Calculated properties

formula, symmetry, theory, mean radius of the first coordination shell around the magnesium site [angstrom]
monoclinic GeMgNSr2, P21/m, PBEsol, 2.054